| Formula | Symmetry | System | Functional | Isotropic part of the surface stress tensor (positive for tension) [N/m] |
|---|---|---|---|---|
| Fe5Ir | Cmmm | (110) surface, ending in half a plane of Fe over Fe, Fe and Ir | r2SCAN | 0.6 |